Simulation summary

Sr₃Cu₂O₄F₂ (space group I4/mmm) by r2SCAN and HSE06 → highest polar longitudinal optical phonon frequency 664 cm⁻¹
beryllium diphosphide (BeP₂) (space group P2₁/c) by hybrid DFT (HSE06) → ε_∞ 8.02, refractive index (RI) 2.83, optical anisotropy Δn 0.127, sub-gap reflectivity R 0.229, clamped-ion polarisability 8.16 Å³ per formula unit
LuCuMo₂O₈ (space group I4̄) by DFT (r2SCAN) → D_calc 6.63 g/cm³, cohesive energy per atom 5.81 eV per atom
Zr₃Sn (space group P6₃/mmc) by hybrid DFT (HSE06) → electronic DOS in a window of about ±0.2 eV centered on the Fermi energy 0.652 states/eV per atom
Ta2BC (space group Cmcm) by DFT (r2SCAN) → net magnetization 0.0 μB per atom
Ca6La6ScGa12Hf6SbO48 (space group R-3), (10-11) surface by DFT (r2SCAN) (remark: perhaps lowered by a distortion) → surface energy per unit area 1.4 J/m^2
Ca3TeSe2 (space group P-3m1) by DFT (r2SCAN) → volume 28 Å^3/atom
P4/nmm WO₃(001)/P3̄1m BaSb₂O₆(101̄2) by r2SCAN+rVV10 → separation work 0.832 J/m^2, minimum atom–atom distance between film and substrate 1.95 Å, interface dipole potential -0.271 eV
Si(100) covered by ErSi, with interfacial Be by r2SCAN with HSE06 band edges (remark: this method failed its lab check; 4f levels left out) → Φ_Bn 0.31 eV, Φ_Bp 0.81 eV
LaBiO₃ (space group P2₁/m) by DFT (r2SCAN) → ⟨V_Bader⟩(La) 18.4 Å3, ⟨V_Bader⟩(Bi) 21.5 Å3, ⟨V_Bader⟩(O) 15.3 Å3
Zr₃Cr₈Al (space group P1) by DFT (r2SCAN) → resistivity–mean free path product along the worst axis 65.0 ×10⁻¹⁶ Ω m²
AgZn₂InS₄ (space group I4̄2m) by ensemble Monte Carlo (on r2SCAN's valleys corrected by HSE06) → average electron velocity over the first 50 nm at 100 kV/cm 2.44 10⁷ cm/s, electron v_d (100 kV/cm) 1.41 10⁷ cm/s
amorphous Hf36Sc26Zr23Al15 oxide by r2SCAN+rVV10 (remark: a learned potential made the glass) → minimum thermal conductivity at room temperature (Cahill-Pohl model) 1.1 W m-1 K-1, Cahill-Pohl minimum thermal conductivity at high temperature 1.2 W m-1 K-1, longitudinal wave velocity 5.61 km s⁻¹, transverse speed of sound 2.94 km s⁻¹
RaSr2Bi2 (space group P-3m1) by r2SCAN shifted to the HSE06 gap + SOC → n_∞ 2.95, ε_∞ 8.72, 589 nm refractive index 3.42, long-wavelength birefringence 0.078, Δn(589 nm) 0.461, direct absorption onset at α = 1 μm⁻¹ 1.16 eV
Sr₂Fe₃O₃Se₂ (space group Pbam) by DFT (r2SCAN) → formation energy -1.7 eV per atom
V₆CoPt (space group Pm3̄) by DFT (r2SCAN) → slope of ln(magnetic moment) vs. ln(volume) 5.06, bulk modulus −V(∂P/∂V) 223 GPa
MgCuZn₂Se₄ (space group I4̄2m), (100) surface plane, 11.2 Å slab by DFT (r2SCAN) → surface electron affinity 3.8 eV
Cd₂OSe (space group I4̄2d), oxygen interstitial by r2SCAN with HSE06 band edges → zero-phonon transition energy for electron capture by the q = +1 defect 0.54 eV, reorganisation energy λ for electron capture by a centre of charge +1 0.47 eV, average phonon energy ⟨ħω⟩ for electron trapping at a defect of charge +1 45 meV, classical ΔE_b for nonradiative electron capture at charge +1 0.00 eV
Si0.5625Ge0.4375/Si on Si0.75Ge0.25(001) by HSE06 + SOC → barrier height for electrons going from Si₀.₅₆₂₅Ge₀.₄₃₇₅ to Si -0.307 eV, barrier height for holes going from Si₀.₅₆₂₅Ge₀.₄₃₇₅ to Si 0.333 eV, computed E_g(Si₀.₅₆₂₅Ge₀.₄₃₇₅) 0.936 eV, computed E_g(Si) 0.961 eV
MnNb₂S₆ (space group C2/m) by r2SCAN+rVV10 → net magnetization 0.0 μB per atom
Al₅N₄P (space group I4̄m2) by DFT (PBEsol) → volume 12 Å^3/atom
Pd₅TlP (space group P4/mmm) by DFT (r2SCAN) → K_0 161 GPa
Mo₄RhB₄ (space group P4̄m2) by DFT (r2SCAN) → D_calc 9.08 g/cm³, formation energy with respect to competing phases 56 meV per atom, cohesive energy per atom 6.29 eV per atom, N(E_F) 0.35 per eV per atom
Nb₂Se₅ (space group C2/c) by DFT (r2SCAN) → lowest ω_opt(Γ) (< 0 if imaginary) 24.89 cm⁻¹